Computed values

crystal  space group  functional  remark  total-energy difference E − E_P$\bar{6}$m2 [meV/atom]
tetragonal CaAuAs  P4/nmm  r²SCAN+D3(BJ)  doubtful: it includes the strain energy of another functional's geometry  140.7